| Formula | Symmetry | Method | Remark | Result |
|---|---|---|---|---|
| WMgN₂ | P-6m2, No. 187 | r2SCAN | - | net magnetisation per formula unit 0.00 μ_B |
| L12 Ni₃V | - | MS1 | other calculations of this phase find no net moment | net magnetic moment 1.09 μB per formula unit |
| MoMgO₄ | Amm2, No. 38 | HSE06 | - | magnetic moment per formula unit 0.00 μB |
| Ti₂AgLaO₆ | R32, No. 155 | r2SCAN | - | magnetic moment per formula unit 0.00 μB |
| AuPd₂V | Fmmm, No. 69 | r2SCAN | - | total magnetic moment 0.00 μB per formula unit |
| AuKTe | P6₃/mmc, No. 194 | r2SCAN+rVV10 | - | magnetic moment 0.00 μB/formula unit |
| AlCuRb₂Cl₆ | C2, No. 5 | PBE | - | magnetic moment 0.00 μB/formula unit |
| SrNa₂P₄O₁₂ | P4/nbm, No. 125 | r2SCAN | - | magnetic moment 0.00 μB per formula unit |
| cubic Li₃Sb | - | r2SCAN | - | net moment 0.00 μB/formula unit |
| Pb₂GeTeSe₂ | P3m1, No. 156 | r2SCAN+rVV10 | - | magnetic moment 0.00 μB/formula unit |
| RbKPdAs | Ama2 | r2SCAN+rVV10 | - | total spin moment 0.5 μB per formula unit |
| ZnNi₆Mn | P4/mmm, No. 123 | PBEsol | - | magnetic moment 5.43 μB/formula unit |
| Sr3Sc2O5Cl2 | I4/mmm | r2SCAN | - | total spin moment 0.00 μB/formula unit |
| ZnRu₂Ge | P4/mmm, No. 123 | r2SCAN | - | total magnetic moment 0.65 μB per formula unit |
| Y₄C₂I₅ | C2/m, No. 12 | r2SCAN+rVV10 | - | magnetic moment per formula unit 0.00 μB |
| Ba2CoO4 | P-3m1 | r2SCAN+U | - | net magnetic moment 0.00 μB/formula unit |
| perovskite MnCaO₃ | Pnma, No. 62 | r2SCAN+U | - | total spin moment per formula unit 0.00 μB |
| PaTe₂Br₂ | C2/m, No. 12 | r2SCAN+rVV10 | - | magnetic moment per formula unit 0.00 μB |
| double perovskite WNiBa₂O₆ | - | revPBE | in its own antiferromagnetic order | total magnetic moment per formula unit 0.00 μB |
| Re2Ir3Cu | Amm2 | r2SCAN | - | net moment 0.00 μB/formula unit |
| HfAgRbTe₃ | P2₁/m, No. 11 | r2SCAN+rVV10 | - | total magnetic moment 0.00 μB per formula unit |
| AuAlWO6 | P1 | r2SCAN | - | net magnetic moment 0.00 μB/formula unit |
| Ga₃RhSc₂ | P6₃/mmc, No. 194 | r2SCAN | - | magnetic moment 0.31 μB/formula unit |
| tellurantimony (Sb₂Te₃) | - | PBE | - | magnetic moment per formula unit 0.00 μB |
| KLaSiO4 | Pnma | r2SCAN | - | magnetic moment 0.00 μB per formula unit |
| CuCsFr₂F₆ | Fm-3m, No. 225 | LAK | another spin order may be lower | net magnetic moment 2.0 μB/formula unit |
| AlInMn₄B₄ | Cmmm, No. 65 | PBEsol | another spin order may be lower | total spin moment 1.03 μB per formula unit |
| full-Heusler CrRu2Al | Fm-3m | SCAN | not the ground state | total magnetic moment per formula unit 1.11 μB |
| Ni₆Sc₂B | Fm-3m, No. 225 | PBE | - | net moment 0.00 μB/formula unit |
| Ti₄Tl₂O₉ | C2/m, No. 12 | r2SCAN+rVV10 | - | magnetic moment 0.00 μB/formula unit |
| PdPt₂Cr | P4/mmm, No. 123 | vdW-DF-cx | other calculations of this phase find no net moment | total spin moment 2.61 μB per formula unit |
| MgLi₂Rb₃F₉ | P-3m1, No. 164 | r2SCAN | - | magnetic moment per formula unit 2.00 μB |